First-principles data

According to DFT (r2SCAN), Ca2La in Cmcm has a modulus of rigidity (G) of 11 GPa and a Young's modulus of 29 GPa.
According to DFT (r2SCAN), HoPd5As in P4/mmm has a modulus of rigidity (G) of 53 GPa and a Young's modulus of 141 GPa.
According to DFT (r2SCAN), trigonal Ba$_{3}$O$_{9}$Sc$_{2}$W in P$\bar{3}$m1 has a modulus of rigidity (G) of 90 GPa and a Young's modulus of 223 GPa.
According to DFT (r2SCAN), orthorhombic Ga$_{2}$HfTa$_{3}$ in Fmm2 has a modulus of rigidity (G) of 121 GPa, a Young's modulus of 297 GPa, a Poisson's ratio of 0.23, a ρ$_{calc}$ of 13.8 g cm⁻³, a bulk modulus −V(∂P/∂V) of 183 GPa and a universal anisotropy index A^U of 0.18.
According to DFT (r2SCAN), CaHfSi2O7 in C2 has a modulus of rigidity (G) of 69.0 GPa, a Young's modulus of 180 GPa, a Poisson's ratio of 0.30, a ρ$_{calc}$ of 4.74 g cm⁻³, a bulk modulus −V(∂P/∂V) of 149 GPa and a universal anisotropy index A^U of 0.95.
At the DFT (r2SCAN) level, cubic In$_{2}$O$_{4}$Pb in Fd$\bar{3}$m shows a modulus of rigidity (G) of 25 GPa and a Young's modulus of 72 GPa.
According to r2SCAN+rVV10, hexagonal MoSe$_{6}$Te$_{2}$W$_{3}$ in P$\bar{6}$m2 has a modulus of rigidity (G) of 36.0 GPa, a Young's modulus of 86.7 GPa, a Poisson's ratio of 0.20, a ρ$_{calc}$ of 8.73 g cm⁻³, a bulk modulus −V(∂P/∂V) of 38.0 GPa and a universal anisotropy index A^U of 3.8.
At the DFT (r2SCAN) level, tetragonal CrPtRh$_{6}$ in P4/mmm shows a modulus of rigidity (G) of 145 GPa, a Young's modulus of 365 GPa, a Poisson's ratio of 0.26, a ρ$_{calc}$ of 13 g cm⁻³, a bulk modulus −V(∂P/∂V) of 250 GPa and a universal anisotropy index A^U of 0.36.
According to DFT (r2SCAN), tetragonal AuHf in P4/mmm has a modulus of rigidity (G) of 26 GPa and a Young's modulus of 74 GPa.
According to DFT (r2SCAN), orthorhombic IrLa$_{3}$O in Pnma has a modulus of rigidity (G) of 23 GPa and a Young's modulus of 63 GPa.
According to DFT (r2SCAN), CaAl4Si2O10(OH)2 in Cc has a modulus of rigidity (G) of 63.7 GPa, a Young's modulus of 160 GPa, a Poisson's ratio of 0.26, a ρ$_{calc}$ of 3.08 g cm⁻³, a bulk modulus −V(∂P/∂V) of 110 GPa and a universal anisotropy index A^U of 0.24. Measurements on it find a density of 3 g/cm³ (margarite, specific gravity).
At the r2SCAN+U level, monoclinic MnO$_{5}$V$_{2}$ in C2/c shows a modulus of rigidity (G) of 61 GPa and a Young's modulus of 156 GPa.
At the DFT (r2SCAN) level, monoclinic B$_{4}$CoFe$_{2}$Mn in Pm shows a modulus of rigidity (G) of 156 GPa and a Young's modulus of 377 GPa.
According to DFT (r2SCAN), LaY2Ni in Pnma has a modulus of rigidity (G) of 21.5 GPa, a Young's modulus of 55.9 GPa, a Poisson's ratio of 0.30, a ρ$_{calc}$ of 5.54 g cm⁻³, a bulk modulus −V(∂P/∂V) of 45.9 GPa and a universal anisotropy index A^U of 0.15.
At the DFT (r2SCAN) level, orthorhombic Ge$_{5}$Ti$_{6}$ in Ibam shows a modulus of rigidity (G) of 92.8 GPa, a Young's modulus of 228 GPa, a Poisson's ratio of 0.23, a ρ$_{calc}$ of 6.19 g cm⁻³, a bulk modulus −V(∂P/∂V) of 138 GPa and a universal anisotropy index A^U of 0.05.
According to r2SCAN+rVV10, Bi2O3 in P-421c has a modulus of rigidity (G) of 34 GPa and a Young's modulus of 80 GPa. Experimentally, Bi2O3 (β (tetragonal)) has a Young's modulus of 90 GPa (490 nm film on fused quartz, (021) oriented, nanoindentation).
According to DFT (r2SCAN), hexagonal AuGeLa in P6$_{3}$mc has a modulus of rigidity (G) of 42.9 GPa, a Young's modulus of 110 GPa, a Poisson's ratio of 0.29, a ρ$_{calc}$ of 9.45 g cm⁻³, a bulk modulus −V(∂P/∂V) of 82.0 GPa and a universal anisotropy index A^U of 0.36.
According to DFT (r2SCAN), Ru2O3F3 in R-3 has a modulus of rigidity (G) of 54.3 GPa, a Young's modulus of 132 GPa, a Poisson's ratio of 0.22, a ρ$_{calc}$ of 5.10 g cm⁻³, a bulk modulus −V(∂P/∂V) of 78.7 GPa and a universal anisotropy index A^U of 2.9.
At the DFT (r2SCAN) level, MgPdZn in Imma shows a modulus of rigidity (G) of 47.8 GPa, a Young's modulus of 125 GPa, a Poisson's ratio of 0.31, a ρ$_{calc}$ of 6.74 g cm⁻³, a bulk modulus −V(∂P/∂V) of 106 GPa and a universal anisotropy index A^U of 0.45.
According to DFT (r2SCAN), LaSc2S3 in P-3m1 has a modulus of rigidity (G) of 51.1 GPa, a Young's modulus of 130 GPa, a Poisson's ratio of 0.27, a ρ$_{calc}$ of 4.48 g cm⁻³, a bulk modulus −V(∂P/∂V) of 95.6 GPa and a universal anisotropy index A^U of 1.6.
At the r2SCAN+U level, monoclinic B$_{4}$CeClH$_{2}$O$_{8}$ in Cc shows a modulus of rigidity (G) of 47.8 GPa, a Young's modulus of 120 GPa, a Poisson's ratio of 0.26, a ρ$_{calc}$ of 3.36 g cm⁻³, a bulk modulus −V(∂P/∂V) of 79.5 GPa and a universal anisotropy index A^U of 1.6.
At the DFT (r2SCAN) level, tetragonal BaLaO$_{4}$Pd$_{2}$ in P4/mmm shows a modulus of rigidity (G) of 56 GPa and a Young's modulus of 145 GPa.
At the DFT (r2SCAN) level, triclinic Gd$_{2}$Ge$_{2}$O$_{7}$ (gadolinium digermanate) in P1 shows a modulus of rigidity (G) of 48 GPa and a Young's modulus of 126 GPa.
At the DFT (r2SCAN) level, RhTe in P21/c shows a modulus of rigidity (G) of 52.7 GPa, a Young's modulus of 136 GPa, a Poisson's ratio of 0.29, a ρ$_{calc}$ of 9.37 g cm⁻³, a bulk modulus −V(∂P/∂V) of 107 GPa and a universal anisotropy index A^U of 0.48.
According to DFT (r2SCAN), tetragonal SeSiTi in P4/nmm has a modulus of rigidity (G) of 45.1 GPa, a Young's modulus of 105 GPa, a Poisson's ratio of 0.17, a ρ$_{calc}$ of 4.90 g cm⁻³, a bulk modulus −V(∂P/∂V) of 20.5 GPa and a universal anisotropy index A^U of 9.4.
At the DFT (r2SCAN) level, orthorhombic MnPt$_{2}$Si in Cmcm shows a modulus of rigidity (G) of 65.1 GPa, a Young's modulus of 175 GPa, a Poisson's ratio of 0.34, a ρ$_{calc}$ of 13.2 g cm⁻³, a bulk modulus −V(∂P/∂V) of 180 GPa and a universal anisotropy index A^U of 0.95.
According to DFT (r2SCAN), Nb6VCu in I4/mmm has a modulus of rigidity (G) of 40.5 GPa, a Young's modulus of 113 GPa, a Poisson's ratio of 0.39, a ρ$_{calc}$ of 8.28 g cm⁻³, a bulk modulus −V(∂P/∂V) of 169 GPa and a universal anisotropy index A^U of 0.34.
According to DFT (r2SCAN), Zr3IrN in Cmcm has a modulus of rigidity (G) of 81 GPa and a Young's modulus of 212 GPa.
According to DFT (r2SCAN), orthorhombic AgAu$_{5}$Zn$_{6}$ in Immm has a modulus of rigidity (G) of 22.5 GPa, a Young's modulus of 63.7 GPa, a Poisson's ratio of 0.42, a ρ$_{calc}$ of 13.2 g cm⁻³, a bulk modulus −V(∂P/∂V) of 128 GPa and a universal anisotropy index A^U of 11.
At the r2SCAN+U level, tetragonal MnO$_{7}$Sr$_{3}$Ti in I4mm shows a modulus of rigidity (G) of 94.7 GPa, a Young's modulus of 235 GPa, a Poisson's ratio of 0.24, a ρ$_{calc}$ of 5.28 g cm⁻³, a bulk modulus −V(∂P/∂V) of 153 GPa and a universal anisotropy index A^U of 0.06.
According to DFT (r2SCAN), rhombohedral GaLiO$_{6}$Ti$_{2}$ in R3 has a modulus of rigidity (G) of 84 GPa and a Young's modulus of 216 GPa.
At the r2SCAN+rVV10 level, tetragonal In$_{4}$SbSe$_{3}$ in I4/mmm shows a modulus of rigidity (G) of 26.4 GPa, a Young's modulus of 69.1 GPa, a Poisson's ratio of 0.31, a ρ$_{calc}$ of 6.69 g cm⁻³, a bulk modulus −V(∂P/∂V) of 60.9 GPa and a universal anisotropy index A^U of 0.37.